Computed values

When MoTa$_3$ (Fm$\bar{3}$m, cubic) is calculated with G₀W₀@r²SCAN, the excited-electron lifetime at 2 eV from one-shot GW is 9.5 fs, the inelastic mean free path of electrons at 2 eV from one-shot GW is 5.5 nm, the inelastic mean free path of electrons at 5 eV from one-shot GW is 0.8 nm, the G0W0 quasiparticle lifetime of holes 2 eV below the Fermi level is 3.4 fs and the inelastic scattering length of holes at 2 eV in the G0W0 approximation is 1.1 nm. We ran G₀W₀@r²SCAN on Al$_2$GaZn (R$\bar{3}$m, rhombohedral) and found that its excited-electron lifetime at 2 eV from one-shot GW is 14.6 fs, its inelastic mean free path of electrons at 2 eV from one-shot GW is 19.1 nm, its inelastic mean free path of electrons at 5 eV from one-shot GW is 4.0 nm, its G0W0 quasiparticle lifetime of holes 2 eV below the Fermi level is 13.4 fs and its inelastic scattering length of holes at 2 eV in the G0W0 approximation is 14.9 nm. When Lu$_2$AsTe (P6$_3$/mmc, hexagonal) (start: r²SCAN) is calculated with G₀W₀@r²SCAN, the excited-electron lifetime at 2 eV from one-shot GW is 7.3 fs, the inelastic mean free path of electrons at 2 eV from one-shot GW is 3.6 nm, the G0W0 quasiparticle lifetime of holes 2 eV below the Fermi level is 22.8 fs, the inelastic scattering length of holes at 2 eV in the G0W0 approximation is 10.8 nm and the inelastic mean free path of electrons at 5 eV from one-shot GW is 0.6 nm. When In$_3$Te$_2$ (R$\bar{3}$m, rhombohedral) is calculated with G₀W₀@r²SCAN, the excited-electron lifetime at 2 eV from one-shot GW is 10.9 fs, the inelastic mean free path of electrons at 2 eV from one-shot GW is 9.6 nm, the inelastic mean free path of electrons at 5 eV from one-shot GW is 2.3 nm, the G0W0 quasiparticle lifetime of holes 2 eV below the Fermi level is 8.8 fs and the inelastic scattering length of holes at 2 eV in the G0W0 approximation is 5.2 nm. When TiWN2 (P4/mmm) is calculated with G₀W₀@r²SCAN, the excited-electron lifetime at 2 eV from one-shot GW is 3.0 fs, the inelastic mean free path of electrons at 2 eV from one-shot GW is 0.9 nm, the inelastic mean free path of electrons at 5 eV from one-shot GW is 0.6 nm, the G0W0 quasiparticle lifetime of holes 2 eV below the Fermi level is 4.0 fs and the inelastic scattering length of holes at 2 eV in the G0W0 approximation is 3.7 nm. We ran G₀W₀@r²SCAN on Sr4Cd3Tl (I4/mmm) and found that its excited-electron lifetime at 2 eV from one-shot GW is 5.9 fs, its inelastic mean free path of electrons at 2 eV from one-shot GW is 3.0 nm, its inelastic mean free path of electrons at 5 eV from one-shot GW is 0.7 nm, its G0W0 quasiparticle lifetime of holes 2 eV below the Fermi level is 1.8 fs and its inelastic scattering length of holes at 2 eV in the G0W0 approximation is 1.2 nm. We ran G₀W₀@r²SCAN on Ag5Zn4Al (R-3m) (start: r²SCAN) and found that its excited-electron lifetime at 2 eV from one-shot GW is 24.6 fs, its inelastic mean free path of electrons at 2 eV from one-shot GW is 26.5 nm, its G0W0 quasiparticle lifetime of holes 2 eV below the Fermi level is 14.3 fs, its inelastic scattering length of holes at 2 eV in the G0W0 approximation is 15.9 nm and its inelastic mean free path of electrons at 5 eV from one-shot GW is 4.5 nm. When scandium polonide (P6$_3$/mmc, hexagonal) (start: r²SCAN) is calculated with G₀W₀@r²SCAN, the excited-electron lifetime at 2 eV from one-shot GW is 1.4 fs, the inelastic mean free path of electrons at 2 eV from one-shot GW is 0.4 nm, the G0W0 quasiparticle lifetime of holes 2 eV below the Fermi level is 14.0 fs, the inelastic scattering length of holes at 2 eV in the G0W0 approximation is 7.3 nm and the inelastic mean free path of electrons at 5 eV from one-shot GW is 0.7 nm. We ran G₀W₀@r²SCAN on copper(I) telluride (Pmmn, orthorhombic) (start: r²SCAN) and found that its excited-electron lifetime at 2 eV from one-shot GW is 25.4 fs, its inelastic mean free path of electrons at 2 eV from one-shot GW is 21.0 nm and its inelastic mean free path of electrons at 5 eV from one-shot GW is 3.1 nm. We ran G₀W₀@r²SCAN on IST (Immm, orthorhombic) (start: r²SCAN) and found that its excited-electron lifetime at 2 eV from one-shot GW is 9.0 fs, its inelastic mean free path of electrons at 2 eV from one-shot GW is 6.4 nm, its G0W0 quasiparticle lifetime of holes 2 eV below the Fermi level is 7.6 fs, its inelastic scattering length of holes at 2 eV in the G0W0 approximation is 5.1 nm and its inelastic mean free path of electrons at 5 eV from one-shot GW is 2.2 nm. We ran G₀W₀@r²SCAN on GaSnBi (I4mm) and found that its excited-electron lifetime at 2 eV from one-shot GW is 9.2 fs, its inelastic mean free path of electrons at 2 eV from one-shot GW is 11.1 nm, its inelastic mean free path of electrons at 5 eV from one-shot GW is 2.4 nm, its G0W0 quasiparticle lifetime of holes 2 eV below the Fermi level is 8.5 fs and its inelastic scattering length of holes at 2 eV in the G0W0 approximation is 8.7 nm. When PbMg$_2$N (R$\bar{3}$m, rhombohedral) is calculated with G₀W₀@r²SCAN, the excited-electron lifetime at 2 eV from one-shot GW is 7.1 fs, the inelastic mean free path of electrons at 2 eV from one-shot GW is 8.8 nm, the inelastic mean free path of electrons at 5 eV from one-shot GW is 1.9 nm, the G0W0 quasiparticle lifetime of holes 2 eV below the Fermi level is 6.4 fs and the inelastic scattering length of holes at 2 eV in the G0W0 approximation is 2.9 nm.